DFT results

Ba4Cu2Sc2O9 in Fmmm
functional: r2SCAN+U
mean Bader charge (Ba): 1.54 e
mean Bader charge (Cu): 0.87 e
mean Bader charge (Sc): 2.07 e
mean Bader charge (O): -1.34 e

monoclinic MnGe₂F₆ in C2/c
functional: DFT-HSE06
calculated least direct gap: 5.04 eV

non-crystalline Si-Al-Ca-O (cation ratio Si:Al:Ca = 58:33:9)
functional: r2SCAN+rVV10
remark: a learned potential made the glass
harmonic heat capacity (500 K): 0.970 J/(g K)
harmonic heat capacity (600 K): 1.03 J/(g K)

rhombohedral SnIn₂Se₄ in R3̄m, R3̄m ordering, 20% unlike pairs
functional: r2SCAN+rVV10
formation energy: -0.6 eV per atom

monoclinic C₄H₈CuN₂O₆ in P2₁/c
functional: r2SCAN+rVV10
hole mass (at 6° from [10−1]): 15 m_e
hole mass (along b): 16 m_e
hole mass (at 8° from [101]): 27 m_e

MoPd6Ag in P4/mmm
functional: DFT-r2SCAN
mean Bader charge (Mo): 1.12 e
mean Bader charge (Pd): -0.20 e
mean Bader charge (Ag): 0.09 e

monoclinic AgMg₂InS₄ in Cm
functional: DFT-r2SCAN
distance to the next valence band: 0.32 eV

monoclinic SrMnN₂ in P2₁/c, temp. 600 K
functional: DFT-r2SCAN
cubic forces at classical thermal displacements percent of harmonic: 26
four phonon percent of heat carrying phonons scattering: 16
tunnelling percent of conductivity: 32

α-Zr in P6₃/mmc, (101̄0) slab
functional: DFT-r2SCAN
work function: 3.8 eV
expt.: Zr (P63/mmc): work function = 4.13 eV (compact iodide-process wire after prolonged annealing, thermionic emission)

nitromagnesite (Mg(NO₃)₂·6H₂O)
functional: DFT-HSE06
calculated band gap: 5.7 eV

orthorhombic Ga₂AsSb in Pmm2
functional: DFT-PBEsol
lowest optical phonon at the zone centre (negative if imaginary): 45.49 cm⁻¹
mean lattice thermal conductivity at 300 K: 15.06 W/(m K)
mean lattice thermal conductivity at 300 K with a single isotope of each element: 15.28 W/(m K)

V3B4 in Immm
functional: DFT-r2SCAN
phonon-limited resistivity at 300 K along the best direction in r2SCAN: 8.72 μΩ cm

ordered inverse spinel Zn₂SnO₄ in P4₁22, tin antisite on the zinc site (Sn(Zn)), Wyckoff 4a (0, 0.22, 0), at the chemical potential limit that most favors the defect
functional: r2SCAN with HSE06 band edges
remark: further charges may be stable
formation energy with Fermi level in mid gap: -1.71 eV

Pt(001) on top of rock salt-type VC(110)
functional: r2SCAN+rVV10
spacing: 1.62 Å

Pt2CrTiO6 in C2/m
functional: r2SCAN+U
remark: the magnetic order is undecided
largest atomic moment: 2.41 μB
magnetisation: 0.32 T
size of the spin polarisation at Fermi level: 38 %
lead of parallel spins over the best other order: 0.0 meV per magnetic atom

tetragonal Ba₅Au₂Sn in I4/mcm
functional: DFT-r2SCAN
field gradient Vzz (Sn): -1.27 ×10²¹ V/m²
field gradient's asymmetry (Sn): 0.00

tetragonal Li₄TaO₅ in I4/m
functional: DFT-r2SCAN
remark: has imaginary modes; without LO-TO splitting
highest zone-center phonon frequency: 721 cm⁻¹

trigonal MnRe₂O₈ in P3̄m1, +1% (0001) biaxial strain
functional: CAM-B3LYP
remark: not the ground state
largest spin moment on one atom: 4.555 μB

C2H8Br2Si2 in Pbca
functional: r2SCAN+rVV10
distance to the next valence band: 0.00 eV

monoclinic LiCl·2H₂O in P2₁/c
functional: r2SCAN+rVV10 shifted to the HSE06 gap
onset of direct absorption at 1 per μm: 6.85 eV
calculated onset above band gap: 0.05 eV
onset of direct absorption at 10 per μm: 7.40 eV
direct absorption at 589 nm: 0.00 per μm
efficiency of an ideal solar cell 0.5 μm thick by direct absorption: 0.0 %

orthorhombic CaB₄ in Pnma
functional: MACE-MPA-0 (machine-learned potential)
volume: 10 Å³ per atom

V2Ru3 in I4/mmm
functional: DFT-r2SCAN
remark: metallic, and in good metals electrons carry most of the heat
bulk over shear modulus: 2.41
longitudinal sound speed: 6.38 km/s
transverse sound speed: 3.30 km/s
mean sound speed: 3.69 km/s
Debye temperature: 461 K
minimum lattice thermal conductivity: 1.3 W/(m K)

tetragonal LaAuZnGa₂ in I4̄m2, in the unit cell of LaCuZnGa₂
functional: HSEsol
calculated band gap: 0.0 eV

C26H30Cl2F2N4O2Pd in P-1
functional: r2SCAN+rVV10
nearest neighbours (N–H): 1.01 Å
nearest neighbours (H–C): 1.08 Å
nearest neighbours (C–O): 1.22 Å
nearest neighbours (N–C): 1.29 Å
nearest neighbours (C–F): 1.35 Å
nearest neighbours (C–C): 1.38 Å

orthorhombic Ni₅Si₃ in Cmmm
functional: DFT-r2SCAN
electrons per atom (filled shells, Ni 3d): 8.9
band centre from the Fermi level (filled shells, Ni 3d): -2.62 eV
electrons per atom (filled shells, Si 3p): 3.0
band centre from the Fermi level (filled shells, Si 3p): -5.39 eV

UAu2 in P6/mmm
functional: DFT-r2SCAN
unscreened plasma energy of free electrons: 2.86 eV
lowest plasmon: 13.41 eV
plasmonic quality −ε1/ε2 at 633 nm: 0.04
sunlight absorbed by an opaque piece: 41 %
daylight through a 10 nm film: 22 %
mean interband ε2 from 800 to 2500 nm: 48

orthorhombic ZrTi₅AlAs₂ in Amm2
functional: PET-OMAD-S (machine-learned potential)
formation energy: -0.6 eV per atom

rhombohedral Ca₃WO₆ in R3̄, oxygen vacancy (V(O)), 18f site at (0.03, 0.19, 0.4)
functional: r2SCAN with HSE06 band edges
remark: further charges may be stable
emission width at 300 K (hole capture at charge +1): 0.71 eV

tetragonal Li₆OsN₄ in P4₂/nmc, 189Os Mössbauer parameters
functional: DFT-r2SCAN
isomer shift against a source of ¹⁸⁹Ir (Os): -1.87 mm/s

Pd2As in Cmc21
functional: DFT-r2SCAN
absorption of a small sphere in water (400 to 700 nm): 18 μm²/μm³
absorption of a small sphere in water (700 to 1350 nm): 4.4 μm²/μm³

tetragonal Ca₂Rh₃PdSn₄ in P4̄m2
functional: DFT-r2SCAN
quadrupole coupling size (Pd): 94.5 MHz
highest NQR line (Pd): 28.4 MHz

tetragonal VSe₂O₆ in P4cc
functional: r2SCAN+U
electron mass (in the ab plane): 38 m_e
electron mass (along c): 2.4 m_e